Simulation summary

Within r2SCAN, Hf<sub>4</sub>Mo in #166 (in the Ta<sub>4</sub>Mo lattice) is found to have a density of states within about 0.2 eV of the Fermi level of 0.783 states/eV per atom, a shear modulus (Hill average) of 71.24 GPa, a Young's modulus (Hill average) of 192.2 GPa, an elastic constant C11 of 302.7 GPa, an elastic constant C12 of 163.6 GPa and an elastic constant C13 of 155.9 GPa. Ru<sub>3</sub>Pt in #44 (shear strain of +3% between the [100] and [010] directions) was studied in PBEsol, where its density of states within about 0.2 eV of the Fermi level equals 1.054 states/eV per atom, its mean Fermi velocity equals 3.913 10⁵ m/s, its energy relative to the unstrained cell equals 4.650 meV/atom and its shear stress equals 3.646 GPa. Within PBEsol, Zr<sub>2</sub>Ti<sub>2</sub>MoC<sub>4</sub> in #8 (-4.5% (001) biaxial strain) is found to have a density of states within about 0.2 eV of the Fermi level of 0.454 states/eV per atom, an energy relative to the unstrained cell of 83.25 meV/atom and a mean in-plane stress, positive in tension of -25.60 GPa. TiTaCu in #129 was studied in WC, where its density of states within about 0.2 eV of the Fermi level equals 0.948 states/eV per atom. Within optB86b-vdW, Cr7Ge in Pm-3 is found to have a density of states within about 0.2 eV of the Fermi level of 0.936 states/eV per atom. Within HISS, W3VC4 in P-6m2 is found to have a density of states within about 0.2 eV of the Fermi level of 0.245 states/eV per atom. Al2BiSbTe4 in P2/m (at 2 GPa) was studied in r2SCAN, where its density of states within about 0.2 eV of the Fermi level equals 0.444 states/eV per atom. PtTe<sub>2</sub> in #194 was studied in v2-sregTM, where its density of states within about 0.2 eV of the Fermi level equals 0.442 states/eV per atom. Within HSE06, ErZrCo<sub>2</sub> in #225 (+3% (110) biaxial strain) is found to have a density of states within about 0.2 eV of the Fermi level of 0.478 states/eV per atom, a spin polarisation near the Fermi level of 21.16 %, a largest spin moment on one atom of 2.731 μB, an energy relative to the unstrained cell of 18.48 meV/atom and a mean in-plane stress, positive in tension of 5.063 GPa. Within rSCAN, TaRh<sub>4</sub>Al<sub>5</sub> in #123 is found to have a density of states within about 0.2 eV of the Fermi level of 0.282 states/eV per atom. BaCu<sub>4</sub>P<sub>2</sub> in #166 (-2% (0001) biaxial strain) was studied in HSE06, where its density of states within about 0.2 eV of the Fermi level equals 0.165 states/eV per atom. Ti<sub>2</sub>TaMn<sub>3</sub> in #123 was studied in N12, where its density of states within about 0.2 eV of the Fermi level equals 0.988 states/eV per atom. a (110)-oriented Ti<sub>4</sub>NO surface in #109 (12.3-Å-thick slab) was studied in PBEsol, where its density of states within about 0.2 eV of the Fermi level equals 1.097 states/eV per atom. AlSe in Fm-3m (on the lattice of InSe) was studied in r2SCAN+SOC, where its density of states within about 0.2 eV of the Fermi level equals 0.526 states/eV per atom and its mean Fermi velocity equals 7.548 10⁵ m/s. ZrAuAl in #186 was studied in PBEsol, where its density of states within about 0.2 eV of the Fermi level equals 0.307 states/eV per atom, its shear modulus (Hill average) equals 73.13 GPa, its Young's modulus (Hill average) equals 184.7 GPa, its elastic constant C11 equals 245.3 GPa, its elastic constant C12 equals 103.4 GPa and its elastic constant C13 equals 79.96 GPa. Within PBEsol+U, LaEuPo<sub>2</sub> in #123 (shear strain of +2.25% between the [001] and [100] directions) is found to have a density of states within about 0.2 eV of the Fermi level of 0.443 states/eV per atom, a mean Fermi velocity of 6.105 10⁵ m/s, a spin polarisation near the Fermi level of 5.88 %, a largest spin moment on one atom of 6.752 μB, an energy relative to the unstrained cell of 0.652 meV/atom and a shear stress of 0.268 GPa. Within r2SCAN, SnGeCSi<sub>5</sub> in #16 (under uniaxial strain of -1.5% in the [001] direction) is found to have a density of states within about 0.2 eV of the Fermi level of 0.093 states/eV per atom, an energy relative to the unstrained cell of 1.699 meV/atom and a uniaxial stress, positive in tension of -1.875 GPa. Within HISS+SOC, CoAuBi3 in P21/m (+2% biaxial strain in the (001) plane) is found to have a density of states within about 0.2 eV of the Fermi level of 0.310 states/eV per atom. LaLuNiCu in #38 was studied in HSE06, where its density of states within about 0.2 eV of the Fermi level equals 0.624 states/eV per atom and its mean Fermi velocity equals 4.229 10⁵ m/s. InMnOSe in #129 was studied in BEEF-vdW, where its density of states within about 0.2 eV of the Fermi level equals 0.582 states/eV per atom, its spin polarisation near the Fermi level equals 65.35 % and its largest spin moment on one atom equals 3.936 μB. FeTe<sub>3</sub> in #11 was studied in rev-vdW-DF2, where its density of states within about 0.2 eV of the Fermi level equals 0.721 states/eV per atom. Ca2In in P-62m was studied in r2SCAN (remark: doubtful), where its density of states within about 0.2 eV of the Fermi level equals 0.483 states/eV per atom. Within r2SCAN, Ti<sub>3</sub>Ir in #123 is found to have a density of states within about 0.2 eV of the Fermi level of 1.445 states/eV per atom, a mean Fermi velocity of 2.885 10⁵ m/s, a shear modulus (Hill average) of 70.80 GPa, a Young's modulus (Hill average) of 187.3 GPa, an energy relative to the Pm-3n structure of 59.82 meV/atom and a Poisson's ratio (Hill average) of 0.323. Within HSE12s, VCuPd2 in I-4m2 is found to have a density of states within about 0.2 eV of the Fermi level of 0.332 states/eV per atom, a spin polarisation near the Fermi level of 21.73 % and a largest spin moment on one atom of 2.390 μB. Within SG4, a (001) film of BaMg<sub>2</sub>Au (thickness t ≈ 13 Å (ordered-cell indices)) is found to have a density of states within about 0.2 eV of the Fermi level of 0.567 states/eV per atom. Within PBEsol, HfTiMoPd in #216 (in the HfTiMoCu lattice) is found to have a density of states within about 0.2 eV of the Fermi level of 0.436 states/eV per atom, a mean Fermi velocity of 3.971 10⁵ m/s, a Drude plasma energy (mean over directions) of 3.672 eV and a resistivity times mean free path, ρλ (mean over directions) of 16.50 10⁻¹⁶ Ω m². a (100)-oriented CaPtGeSi<sub>2</sub> surface in #107 (6.4-Å-thick slab) was studied in LDA (remark: doubtful), where its density of states within about 0.2 eV of the Fermi level equals 0.524 states/eV per atom. Within r2SCAN, LaYNi<sub>4</sub>Ga<sub>2</sub> in #187 (+2.4% (0001) biaxial strain) is found to have a density of states within about 0.2 eV of the Fermi level of 0.589 states/eV per atom, an energy relative to the unstrained cell of 11.76 meV/atom and a mean in-plane stress, positive in tension of 4.625 GPa. Mg2IrPtCu4 in I4/mmm was studied in LDA, where its density of states within about 0.2 eV of the Fermi level equals 0.305 states/eV per atom. Within LAK, ZrTa5Pt2 in P-4m2 is found to have a density of states within about 0.2 eV of the Fermi level of 0.709 states/eV per atom. Within LDA, base-centered orthorhombic (BCO) NiTi is found to have a density of states within about 0.2 eV of the Fermi level of 0.713 states/eV per atom and a mean Fermi velocity of 2.092 10⁵ m/s. Sr2PdAuIn4 in Amm2 was studied in HSE06, where its density of states within about 0.2 eV of the Fermi level equals 0.341 states/eV per atom.